Calculated properties

CdZnTe2 (P-4m2, tetragonal) by PBEsol -> directional harmonic mean hole mass ⟨1/m_h*⟩⁻¹ 0.156 m₀, G_VRH 18.07 GPa, Young's modulus (Voigt–Reuss–Hill average) 47.89 GPa, C11 74.08 GPa, C12 24.45 GPa
TiSiC2 (R3m, rhombohedral) by SCAN -> directional harmonic mean hole mass ⟨1/m_h*⟩⁻¹ 1.375 m₀
GeSn5N8 (F-43m, cubic) by PBE (remark: doubtful) -> directional harmonic mean hole mass ⟨1/m_h*⟩⁻¹ 0.768 m₀
GeHf2N4 (Pm, monoclinic) by r²SCAN (remark: doubtful) -> directional harmonic mean hole mass ⟨1/m_h*⟩⁻¹ 2.059 m₀
Al2In4P5Sb (Pm, monoclinic) by SCAN -> directional harmonic mean hole mass ⟨1/m_h*⟩⁻¹ 0.216 m₀
AlB2N3 (I-4m2, tetragonal), biaxial ε_∥ = +0.5%, (100) plane by PBEsol+D3(BJ) (remark: doubtful) -> directional harmonic mean hole mass ⟨1/m_h*⟩⁻¹ 0.798 m₀
wurtzite aluminum nitride (P6_3mc, hexagonal), biaxial ε_∥ = +1.5%, (0001) plane by r²SCAN -> directional harmonic mean hole mass ⟨1/m_h*⟩⁻¹ 0.670 m₀, total energy per atom referenced to zero strain 6.694 meV per atom, mean in-plane stress (negative in compression) 6.987 GPa
Bi2AgLiI8 (C2/m, monoclinic) by PBE (remark: doubtful) -> directional harmonic mean hole mass ⟨1/m_h*⟩⁻¹ 1.198 m₀